{"compound": "monoclinic wolframite-type WCuO₄", "space_group": "#13", "method": "r2SCAN+U", "min. optical phonon freq. [1/cm]": 102}
{"compound": "CuBF₅", "space_group": "#2", "method": "r2SCAN+U+rVV10", "min. optical phonon freq. [1/cm]": 31}